First-principles data

## LaNi₂Ag₃ (P6/mmm, no. 191)
r²SCAN results
V_zz at the La nucleus: 9.40 ×10²¹ V/m²
asymmetry parameter of the electric field gradient at La: 0.00
La quadrupolar coupling magnitude: 46.8 MHz
highest pure quadrupole resonance frequency of lanthanum: 10.0 MHz
V_zz at the Ni nucleus: -1.11 ×10²¹ V/m²
asymmetry parameter of the electric field gradient at Ni: 0.00

## SrFe5P3 (Cmcm)
r²SCAN results
V_zz at the Sr nucleus: 1.14 ×10²¹ V/m²
asymmetry parameter of the electric field gradient at Sr: 0.24
Sr quadrupolar coupling magnitude: 8.44 MHz
highest pure quadrupole resonance frequency of strontium: 1.40 MHz

## Pd₄Cu₃Ga (I4/mmm, no. 139)
r²SCAN results
V_zz at the Pd nucleus: 2.62 ×10²¹ V/m²
asymmetry parameter of the electric field gradient at Pd: 0.61
Pd quadrupolar coupling magnitude: 41.7 MHz
highest pure quadrupole resonance frequency of palladium: 11.8 MHz
V_zz at the Ga nucleus: 0.26 ×10²¹ V/m²
asymmetry parameter of the electric field gradient at Ga: 0.00

## La₃CoBi (Pm3̄m, no. 221)
r2SCAN+rVV10 results
V_zz at the Co nucleus: 0.00 ×10²¹ V/m²
V_zz at the Bi nucleus: 0.00 ×10²¹ V/m²

## C₂₆H₃₂N₂ (P1̄, no. 2)
r2SCAN+rVV10 results
V_zz at the N nucleus: -13.9 ×10²¹ V/m²
asymmetry parameter of the electric field gradient at N: 0.02
N quadrupolar coupling magnitude: 6.88 MHz
highest pure quadrupole resonance frequency of nitrogen: 5.20 MHz

## C₂₄H₁₂F₈I₂N₆O₂ (P1̄, no. 2)
r2SCAN+rVV10 results
V_zz at the O nucleus: 20.0 ×10²¹ V/m²
asymmetry parameter of the electric field gradient at O: 0.65
O quadrupolar coupling magnitude: 12.4 MHz
highest pure quadrupole resonance frequency of oxygen: 3.47 MHz
V_zz at the I nucleus: 133 ×10²¹ V/m²
asymmetry parameter of the electric field gradient at I: 0.11

## NaPbF3 (R3c)
r²SCAN results
V_zz at the F nucleus: 4.41 ×10²¹ V/m²
asymmetry parameter of the electric field gradient at F: 0.43

## CaFe3Si4O12 (C2)
r2SCAN+U results
V_zz at the Ca nucleus: -4.44 ×10²¹ V/m²
asymmetry parameter of the electric field gradient at Ca: 0.84
Ca quadrupolar coupling magnitude: 4.38 MHz
highest pure quadrupole resonance frequency of calcium: 0.867 MHz

## Rb₂HfAs₂S₆ (P3̄, no. 147)
r2SCAN+rVV10 results
V_zz at the S nucleus: 15.3 ×10²¹ V/m²
asymmetry parameter of the electric field gradient at S: 0.11
S quadrupolar coupling magnitude: 25.6 MHz
highest pure quadrupole resonance frequency of sulfur: 12.8 MHz

## NbRh₆Ir₂ (C2/m, no. 12)
r²SCAN results
V_zz at the Nb nucleus: 2.19 ×10²¹ V/m²
asymmetry parameter of the electric field gradient at Nb: 0.38
Nb quadrupolar coupling magnitude: 16.9 MHz
highest pure quadrupole resonance frequency of niobium: 2.79 MHz

## MgMn2(PO4)2F2 (P-1)
r2SCAN+U results
V_zz at the F nucleus: -5.94 ×10²¹ V/m²
asymmetry parameter of the electric field gradient at F: 0.85

## FeHP₂O₇ (P2₁/c, no. 14)
r2SCAN+U results
V_zz at the Fe nucleus: -4.00 ×10²¹ V/m²
asymmetry parameter of the electric field gradient at Fe: 0.27
V_zz at the H nucleus: 2.90 ×10²¹ V/m²
asymmetry parameter of the electric field gradient at H: 0.07
H quadrupolar coupling magnitude: 0.200 MHz
highest pure quadrupole resonance frequency of hydrogen: 0.154 MHz

## Pd₃Tl₂S₂ (R3̄m, no. 166)
r²SCAN results
V_zz at the S nucleus: -0.66 ×10²¹ V/m²
asymmetry parameter of the electric field gradient at S: 0.00
S quadrupolar coupling magnitude: 1.11 MHz
highest pure quadrupole resonance frequency of sulfur: 0.555 MHz

## Mg3RhGa (Cmcm)
r²SCAN results
V_zz at the Rh nucleus: 0.13 ×10²¹ V/m²
asymmetry parameter of the electric field gradient at Rh: 0.63
V_zz at the Ga nucleus: -13.8 ×10²¹ V/m²
asymmetry parameter of the electric field gradient at Ga: 0.12
Ga quadrupolar coupling magnitude: 56.9 MHz
highest pure quadrupole resonance frequency of gallium: 28.5 MHz

## Ba₆CuAu (P3̄1c, no. 163)
r²SCAN results
V_zz at the Ba nucleus: -6.83 ×10²¹ V/m²
Ba quadrupolar coupling magnitude: 39.0 MHz
highest pure quadrupole resonance frequency of barium: 19.9 MHz
asymmetry parameter of the electric field gradient at Cu: 0.00

## AgHg(CO₃)₂ (C2/c, no. 15)
r²SCAN results
V_zz at the Ag nucleus: 8.32 ×10²¹ V/m²
asymmetry parameter of the electric field gradient at C: 0.04

## Y₂Si₃O₃N₄ melilite
r²SCAN results
V_zz at the Y nucleus: 8.38 ×10²¹ V/m²
asymmetry parameter of the electric field gradient at Y: 0.76
V_zz at the N nucleus: -1.45 ×10²¹ V/m²
asymmetry parameter of the electric field gradient at N: 0.62
N quadrupolar coupling magnitude: 0.718 MHz
highest pure quadrupole resonance frequency of nitrogen: 0.649 MHz

## InAl (P21/m)
r²SCAN results
V_zz at the In nucleus: -1.10 ×10²¹ V/m²
asymmetry parameter of the electric field gradient at In: 0.33
In quadrupolar coupling magnitude: 20.5 MHz
highest pure quadrupole resonance frequency of indium: 3.39 MHz
V_zz at the Al nucleus: 0.20 ×10²¹ V/m²
asymmetry parameter of the electric field gradient at Al: 0.98

## MgMn₂O₄ (Imma, no. 74)
r2SCAN+U results
V_zz at the Mg nucleus: 1.60 ×10²¹ V/m²
asymmetry parameter of the electric field gradient at Mg: 0.59
Mg quadrupolar coupling magnitude: 7.71 MHz
highest pure quadrupole resonance frequency of magnesium: 2.19 MHz

## Rb₃Ag₂CeCl₉ (P3̄m1, no. 164)
r2SCAN+rVV10 results
V_zz at the Ag nucleus: 0.93 ×10²¹ V/m²
asymmetry parameter of the electric field gradient at Ag: 0.00

## CsPtNpO₆ (Imma, no. 74)
r²SCAN results
V_zz at the Cs nucleus: -2.41 ×10²¹ V/m²
asymmetry parameter of the electric field gradient at Cs: 0.72
Cs quadrupolar coupling magnitude: 0.200 MHz
highest pure quadrupole resonance frequency of cesium: 0.040 MHz

## Sr₆Sn₂NF (Fm3̄m, no. 225)
r2SCAN+rVV10 results
V_zz at the Sr nucleus: -4.42 ×10²¹ V/m²
asymmetry parameter of the electric field gradient at Sr: 0.00
Sr quadrupolar coupling magnitude: 32.6 MHz
highest pure quadrupole resonance frequency of strontium: 5.43 MHz
V_zz at the Sn nucleus: 0.00 ×10²¹ V/m²
V_zz at the N nucleus: 0.00 ×10²¹ V/m²

## BaMg₂Ir₂ (I4/mmm, no. 139)
r²SCAN results
V_zz at the Ba nucleus: 4.74 ×10²¹ V/m²
asymmetry parameter of the electric field gradient at Ba: 0.00
Ba quadrupolar coupling magnitude: 27.1 MHz
highest pure quadrupole resonance frequency of barium: 13.5 MHz
V_zz at the Mg nucleus: 0.91 ×10²¹ V/m²
asymmetry parameter of the electric field gradient at Mg: 0.00

## C₂₈H₄₀B₂N₈Ni (P1̄, no. 2)
r2SCAN+rVV10 results
V_zz at the Ni nucleus: -18.7 ×10²¹ V/m²
asymmetry parameter of the electric field gradient at Ni: 0.10
Ni quadrupolar coupling magnitude: 73.1 MHz
highest pure quadrupole resonance frequency of nickel: 36.6 MHz
V_zz at the B nucleus: -2.00 ×10²¹ V/m²
asymmetry parameter of the electric field gradient at B: 0.83

## LiEr₂(SO₄)₂F₃ (Pbcn, no. 60)
r²SCAN results
V_zz at the Li nucleus: 0.093 ×10²¹ V/m²
asymmetry parameter of the electric field gradient at Li: 0.65
Li quadrupolar coupling magnitude: 0.090 MHz
highest pure quadrupole resonance frequency of lithium: 0.048 MHz
V_zz at the S nucleus: -0.71 ×10²¹ V/m²
asymmetry parameter of the electric field gradient at S: 0.91

## Nb4AlC2S (P-6m2)
r²SCAN results
V_zz at the Al nucleus: -4.51 ×10²¹ V/m²
asymmetry parameter of the electric field gradient at Al: 0.00
Al quadrupolar coupling magnitude: 16.0 MHz
highest pure quadrupole resonance frequency of aluminum: 4.80 MHz
V_zz at the C nucleus: 0.31 ×10²¹ V/m²
asymmetry parameter of the electric field gradient at C: 0.00

## RbLuCuS₃ (Cmcm, no. 63)
r²SCAN results
V_zz at the Rb nucleus: 3.39 ×10²¹ V/m²
asymmetry parameter of the electric field gradient at Rb: 0.20
Rb quadrupolar coupling magnitude: 10.9 MHz
highest pure quadrupole resonance frequency of rubidium: 5.51 MHz
V_zz at the Lu nucleus: 8.47 ×10²¹ V/m²
asymmetry parameter of the electric field gradient at Lu: 0.37

## La₂Pd₃Ge (Fmmm, no. 69)
r²SCAN results
V_zz at the Ge nucleus: 3.85 ×10²¹ V/m²
asymmetry parameter of the electric field gradient at Ge: 0.57
Ge quadrupolar coupling magnitude: 18.3 MHz
highest pure quadrupole resonance frequency of germanium: 2.96 MHz

## Ti₄ZnPN₂ (P6̄m2, no. 187)
r²SCAN results
V_zz at the N nucleus: 0.02 ×10²¹ V/m²

## SrTi4O8 (P-1)
r2SCAN+U results
V_zz at the Sr nucleus: -12.7 ×10²¹ V/m²
asymmetry parameter of the electric field gradient at Sr: 0.04
Sr quadrupolar coupling magnitude: 93.3 MHz
highest pure quadrupole resonance frequency of strontium: 15.5 MHz

## Ta5RuPt4 (P4/mmm)
r²SCAN results
V_zz at the Ru nucleus: 5.80 ×10²¹ V/m²
asymmetry parameter of the electric field gradient at Ru: 0.00
Ru quadrupolar coupling magnitude: 64.5 MHz
highest pure quadrupole resonance frequency of ruthenium: 19.4 MHz

## Sc₃SiN₂ (P6₃/mmc, no. 194)
r²SCAN results
V_zz at the Si nucleus: -9.40 ×10²¹ V/m²
asymmetry parameter of the electric field gradient at Si: 0.00
V_zz at the N nucleus: 0.32 ×10²¹ V/m²
asymmetry parameter of the electric field gradient at N: 0.00
N quadrupolar coupling magnitude: 0.159 MHz
highest pure quadrupole resonance frequency of nitrogen: 0.119 MHz